Calculated properties

Pt3Zn4 intermetallic [#166] was studied in OFR2, where its unit cell volume (hexagonal axes) equals 318.5 Å³, its number of atoms in the cell equals 21 and its volume per atom equals 15.17 Å³.